Simulation summary

Task: estimate the r2SCAN+rVV10 result for praseodymium (0001) on a tin monosulfide (100) substrate (remark: this method failed a lab check: work of separation).
Answer: work per unit area to separate the interface into two free surfaces 1.39 J/m²

Q: What does r2SCAN meta-GGA give for tetragonal Al4HfSc5 in P4/mmm?
A: The Drude plasma energy ħΩ_p is 3.11 eV, the rms Fermi velocity ⟨v_F²⟩^(1/2) is 3.45 ×10⁵ m/s, the ρλ is 20.0 ×10⁻¹⁶ Ω m², the lowest Drude plasma frequency is 1.54 eV, the Drude plasma energy (maximum over directions) is 3.65 eV and the ρλ along the most favorable axis is 15.0 ×10⁻¹⁶ Ω m².

Task: estimate the r2SCAN and r2SCAN+rVV10 result for AlSiSe3 in P-31m.
Answer: highest longitudinal-optic (LO) polar mode frequency 448 cm^-1

Task: estimate the r2SCAN meta-GGA result for YFe2B2C in I4/mmm.
Answer: free-carrier plasma energy without interband screening 2.89 eV, lowest principal unscreened plasma frequency 1.70 eV, energy of the lowest-lying plasmon 19.06 eV, fraction of incident sunlight absorbed by an opaque specimen 45 %, visible light transmittance of a 10 nm film 25 % and spectral width of the indefinite-permittivity range 0.00 eV

Q: What does r2SCAN+U give for tetragonal Cr2O6Te(100) surface in P42/mnm (3 O termination above Cr2Te)?
A: The Δz of surface O (positive away from the slab center) is 0.06 Å.

Q: What does r2SCAN shifted to the HSE06 gap give for monoclinic F7TiY in P21/c?
A: The index of refraction for b-polarized light (589 nm) is 1.56, the n (λ = 589 nm, E at 4° to c) is 1.56 and the 589 nm index of refraction with vibration direction approximately normal to (100) is 1.58.

Task: estimate the r2SCAN meta-GGA result for L10 PdZn in P4/mmm.
Answer: intraband plasma frequency Ωp 7.4 eV, r.m.s. band velocity at the Fermi level 1.20 ×10⁶ m/s, N(EF) for both spins 0.20 per eV per atom, electron-phonon interaction constant λel-ph 0.18, λtr 0.20 and phonon energy at 50% of the integrated transport EPC strength λtr 13 meV

Q: What does r2SCAN meta-GGA give for tetragonal Cd5OS4 in I-4?
A: The atomic volume is 23.2 A^3/atom.

Task: estimate the r2SCAN+rVV10 result for tetragonal Mo3O10Sr4 in I4/mmm.
Answer: elastic shear modulus 81 GPa and Young's modulus 210 GPa

Q: What does r2SCAN+rVV10 give for Fm-3m Al(110) on P6/mmm YbSi2(10-11)?
A: The work per unit area to separate the interface into two free surfaces is 1.49 J/m² and the shortest nearest-neighbour distance across the interface is 2.47 Å.

Task: estimate the r2SCAN+rVV10 result for trigonal BiCl6FrPb in P312.
Answer: ab-plane effective electron mass 0.70 m0 and electron effective mass along the c axis 1.6 m0

Q: What does r2SCAN meta-GGA give for orthorhombic NTi2Zn in Cmcm?
A: The elastic shear modulus is 111 GPa and the Young's modulus is 273 GPa.

Q: What does r2SCAN+U+rVV10 give for Mn3SeI7 in P3m1?
A: The manganese site moment is 4.27 μB and the selenium site moment is -0.39 μB.

Task: estimate the GAM result for monoclinic Fe2PdPtTe8 in C2/m (remark: doubtful: it includes the strain energy of another functional's geometry).
Answer: E_f 0.20 eV atom⁻¹

Task: estimate the r2SCAN+rVV10 result for In2SbTe in P4/mmm.
Answer: elastic shear modulus 29.3 GPa, Young's modulus 74.7 GPa, Poisson coefficient 0.28, density 6.98 g/cm³, hydrostatic bulk modulus 55.4 GPa and universal anisotropy factor AU 0.68

Task: estimate the HSE06+SOC result for holes in Li(NH3)I in Cmc21.
Answer: peak τ-scaled power factor σS²/τ at 300 K 7.8 ×10¹⁰ W/(m K² s), peak τ-scaled power factor σS²/τ at 600 K 18 ×10¹⁰ W/(m K² s) and peak τ-scaled power factor σS²/τ at 900 K 24 ×10¹⁰ W/(m K² s)

Q: What does r2SCAN meta-GGA give for orthorhombic HfLiO4Sc in Imma?
A: The atomic volume is 12.4 A^3/atom.

When FeO4S (orthorhombic, Cmcm) is measured, the ordered moment is 4.1 μB (for Fe, 4.2 K).
Q: What does DFT-LDA give for orthorhombic FeO4S in Pnma?
A: The site-resolved spin magnetic moment of Fe is 3.24 μB.

Q: What does DFT (PBEsol) give for monoclinic Mo6Nb2W(001) surface in C2/m (t_film = 9.8 Å)?
A: The WF is 3.73 eV.

Q: What does DFT (PBEsol) give for trigonal In2N3Sc in P-3m1 ((0001) biaxial strain, ε = -2.25%)?
A: The minimum optical phonon frequency ω_min at the Γ point (imaginary modes negative) is 111.8 cm^-1.

Q: What does r2SCAN meta-GGA give for tetragonal Co2Pt in I4/mmm?
A: The 400–700 nm absorption cross section per volume of a sphere in water in the small-particle limit is 13 μm²/μm³ and the 700–1350 nm absorption cross section per volume of a sphere in water in the small-particle limit is 3.1 μm²/μm³.

Q: What does r2SCAN meta-GGA give for orthorhombic Ba2CdTe3 in Pnma?
A: The computed largest gap near EF is 1.867 eV and the computed energy separation between the highest filled and lowest empty states is 1.867 eV.

Q: What does r2SCAN meta-GGA give for orthorhombic AgBaSr2 in Pnma?
A: The E_above_hull is 18 meV/atom, the atomization energy per atom is 2.26 eV atom⁻¹ and the density is 3.83 g/cm³.

Q: What does Boltzmann equation in r2SCAN+U give for spinel Ga2MnO4 (remark: without scattering by spins)?
A: The r2SCAN+U Boltzmann-transport phonon thermal conductivity anisotropy factor (highest/lowest direction) at T = 300 K is 1.00, the r2SCAN+U BTE phonon thermal conductivity κph in the direction of poorest heat conduction at 300 K is 16.05 W/m·K and the mean phonon thermal conductivity κph at 300 K calculated using r2SCAN with a Hubbard U correction is 16.05 W/m·K.